Computed values

Task: estimate the r²SCAN+rVV10 result for Ba₃Au₈Bi₃ (space group C2/m, #12).
Answer: cell volume V (Z = 2) 728.0 Å³ and volume per atom 26.00 Å³

Task: estimate the DFT-PBEsol result for Pt₂Ni (space group I4/mmm, #139).
Answer: cell volume V (Z = 2) 81.39 Å³ and volume per atom 13.56 Å³

Q: What does DFT-PBE give for SnS2 (space group Fd-3m)?
A: The cell volume V (Z = 16) is 1172 Å³.

Q: What does PET-MAD-S 1.6 (machine-learned potential) give for ZrNiGa (space group P-62m, #189)?
A: The cell volume V (9 atoms) is 140.7 Å³.

Task: estimate the PET-OMat-S (machine-learned potential) result for Hf₂Pt₂GaBi (space group Pmn2₁, #31).
Answer: cell volume V 257.9 Å³ and number of atoms in the cell 12

Task: estimate the HSE06+D3 result for HgHSO4 (space group P21/c).
Answer: cell volume V 401.8 Å³ and number of atoms in the cell 28

Q: What does MACE-MPA-0 (machine-learned potential) give for KPbCoH₆ (space group Cm, #8)?
A: The cell volume V is 235.1 Å³, the number of formula units Z is 2 and the volume per atom is 13.06 Å³.

Q: What does PET-OMat-S (machine-learned potential) give for EuHg (space group R-3m, #166) (remark: doubtful: it relaxed to a cell whose proportions differ from the given one's by over 8%)?
A: The cell volume V (hexagonal axes, Z = 3) is 208.4 Å³.

Q: What does DFT-PBEsol give for CsSnBi (space group P6₃mc, #186)?
A: The cell volume V (Z = 2) is 252.8 Å³.

Q: What does DFT (r2SCAN) give for CaTaB₄ (space group P6/mmm, #191)?
A: The cell volume V is 62.16 Å³ and the number of formula units Z is 1.

Q: What does DFT (r2SCAN) give for Hg-1212 (Hg-1212)?
A: The cell volume V (Z = 1) is 191.4 Å³.

Task: estimate the r²SCAN+rVV10 result for TlPb₂YTe₄ (space group P2/m, #10).
Answer: cell volume V (8 atoms) 269.8 Å³ and volume per atom 33.72 Å³

Task: estimate the DFT (r2SCAN) result for TaMoAs4 (space group P1).
Answer: cell volume V (6 atoms) 105.4 Å³

Task: estimate the MACE-MPA-0 (machine-learned potential) result for CoNiGeSi (space group P2₁, #4).
Answer: cell volume V (Z = 2) 93.91 Å³ and volume per atom 11.74 Å³

Q: What does DFT-PBEsol give for Cd₂ZnS₂Te (space group I-4m2, #119)?
A: The cell volume V is 306.6 Å³ and the number of formula units Z is 2.

Q: What does r²SCANh give for Mg₇Hg₈SnO₁₆ (space group C2/m, #12)?
A: The cell volume V (Z = 2) is 868.5 Å³.

Q: What does HSEsol give for CsEr2Cu3S5 (space group Cmcm)?
A: The cell volume V (Z = 4) is 888.4 Å³.

Q: What does DFT (r2SCAN) give for lead hafnate (PbHfO₃) (space group C2/m, #12)?
A: The cell volume V is 304.7 Å³, the number of atoms in the cell is 20 and the volume per atom is 15.23 Å³.

Task: estimate the PET-OMat-S (machine-learned potential) result for Pd₆Ge₂Sb (space group P-62m, #189).
Answer: cell volume V 146.1 Å³ and number of atoms in the cell 9

Task: estimate the DFT-PBE result for Hf₂ZrTiCu₄Si₈ (space group I4mm, #107).
Answer: cell volume V 481.1 Å³ and number of atoms in the cell 32

Task: estimate the DFT-PBEsol result for CsRb3H4Po4 (space group Imm2).
Answer: cell volume V 800.8 Å³, number of atoms in the cell 24 and volume per atom 33.37 Å³

Task: estimate the DFT (r2SCAN) result for SrSi₆N₈ (space group Imm2, #44).
Answer: cell volume V (Z = 2) 351.9 Å³

Q: What does DFT (r2SCAN) give for ErMoO₄Cl (space group C2/m, #12)?
A: The cell volume V is 471.0 Å³ and the number of formula units Z is 4.

Task: estimate the DFT (r2SCAN) result for Ta₂MoRe (space group Fm-3m, #225).
Answer: cell volume V 262.2 Å³ and number of atoms in the cell 16